First-principles data

When VPtGa (F-43m, no. 216) is calculated with DFT-LDA, the softest optical mode frequency at q = 0 (negative if unstable) is 212.8 cm-1.

We ran r2SCAN meta-GGA on Ag6Al (I4/mmm, no. 139) and found that its CIELAB lightness L* is 88, its redness (a*) is -1, its CIE 1976 b* coordinate is 1 and its chroma C* is 2.

When Zr2FeIr9 (P4/mmm) is calculated with r2SCAN meta-GGA, the computed band gap with SOC is 0.00 eV.

We ran r²SCAN with HSE06 band edges on the interface between titanium disilicide and silicon (111), with As segregated at the interface (remark: this method failed its lab check) and found that its n-type Schottky barrier is 0.38 eV and its p-type Schottky barrier is 0.74 eV.

We ran r²SCAN+rVV10 with HSE06 band edges on the Co2FeAl (111) (Fm-3m)/KSmS2 (0001) (R-3m) contact (remark: this method failed a lab check: a barrier's change between two metals on one substrate; 4f levels left out) and found that its n-type Schottky barrier is 1.10 eV and its p-type Schottky barrier is 1.99 eV.

When HfTi2AlN (Cmcm) is calculated with r2SCAN meta-GGA, the free-carrier plasma frequency is 3.77 eV, the vF,rms is 4.25 ×10⁵ m/s, the ρ0 × λ is 15.3 ×10⁻¹⁶ Ω m², the min. plasma freq. is 1.98 eV, the maximum plasma frequency is 5.55 eV and the product of resistivity and electron mean free path along the most favourable axis is 7.45 ×10⁻¹⁶ Ω m².

When Pb2CdI6 (P-31m, no. 162) is calculated with PET-OMAD-S+D3(BJ) (machine-learned potential), the softest optical mode frequency at q = 0 (negative if unstable) is 11.66 cm-1.

When Sc2RuGa (P4/mmm, no. 123) is calculated with r2SCAN meta-GGA, the shortest Sc–Ga distance is 2.82 Å and the shortest Sc–Ru distance is 2.82 Å.

We ran DD-RSH-CAM on K2CaIBr3 (Cm, no. 8) (uniaxial strain ∥ [010]: +2%) and found that its computed lowest direct band-gap energy E_dir is 6.264 eV.

When Pm6UO12 (R-3) is calculated with r2SCAN meta-GGA (remark: 4f levels left out), the E_above_hull is 0.0 meV per atom and the ρ_calc is 7.35 g/cm3.

When BeO (beryllia) (I4/m, no. 87) is calculated with MACE-MPA-0 (machine-learned potential), the total energy per atom referenced to the zinc-blende (B3) structure is 95.26 meV per atom.

When TaTi (P-3m1, no. 164) ((4,4) superlattice) is calculated with vdW-DF-C09, the volume is 17.4 Å³/atom.

When Ta2Nb (C2/m, no. 12) is calculated with HSE06 hybrid DFT, the volume is 18.0 Å³/atom.

We ran r²SCAN+U on NiAl2O4 (nickel aluminum oxide) (Imma, no. 74) and found that its E_above_hull is 61 meV per atom and its ρ_calc is 4.43 g/cm3. Experimentally, NiAl2O4 (spinel, Fd-3m) has a density of 4.45 g/cm³.

We ran r2SCAN meta-GGA on KYbMo2O8 (Pbcn, no. 60) and found that its modulus of the Yb atomic spin moment with SO coupling is 0.88 Bohr magnetons and its total spin moment M_spin with spin–orbit coupling (SOC) is 0.92 μB per formula unit.

We ran ωB97X on SbN9 (R-3, no. 148) (6 GPa) and found that its computed E_gap is 7.32 eV.

We ran r2SCAN meta-GGA on MgAl2SiN4 (Pc) and found that its net magnetic moment μ is 0.00 μB/atom.

When Hf6C3N (C2, no. 5) is calculated with PET-OMAD-S (machine-learned potential), the isotropic shear modulus μ (Hill approximation) is 112.2 GPa, the VRH Young's modulus is 277.2 GPa, the Poisson's ratio (Voigt–Reuss–Hill average) is 0.235, the aggregate compressional wave velocity VP is 5.015 km/s, the transverse acoustic velocity vT in polycrystalline form is 2.952 km/s and the Debye characteristic temperature from elastic data is 399.9 K.

We ran r2SCAN meta-GGA on Ti8C3ON4 (R-3m, no. 166) and found that its K0 is 275 GPa.

We ran PET-MAD-S 1.6 (machine-learned potential) on InAl2NSb2 (Imm2, no. 44) and found that its isotropic shear modulus μ (Hill approximation) is 34.29 GPa, its VRH Young's modulus is 87.66 GPa, its Poisson's ratio (Voigt–Reuss–Hill average) is 0.278, its aggregate compressional wave velocity VP is 4.696 km/s, its transverse acoustic velocity vT in polycrystalline form is 2.603 km/s and its Debye characteristic temperature from elastic data is 302.2 K.

When TiTaCu (P4/nmm, no. 129) is calculated with DFT (PBEsol), the elastic stiffness c33 is 244.5 GPa, the elastic stiffness c44 is 82.77 GPa, the polarization-averaged intraband plasma energy is 5.254 eV, the unscreened plasma energy in the basal plane is 5.950 eV, the ωp ∥ c is 3.462 eV and the (ρλ)_avg over directions is 7.720 10⁻¹⁶ Ω m².

We ran r2SCAN meta-GGA on the (001) facet of Sc2InSe4 (Cmcm, no. 63) (a half-occupied layer of InSe termination above Se) and found that its E_vac − EF is 4.59 eV.

When YNiSb (110) (F-43m)/cesium hydride (110) (Fm-3m), fit 2 is calculated with r²SCAN+rVV10 with HSE06 band edges, the VBM of the film relative to the substrate is 2.95 eV and the CBM of the film relative to the substrate is 0.126 eV.

When BaMnRhP2 (I-4m2) is calculated with DFT (PBEsol), the K0 is 94 GPa.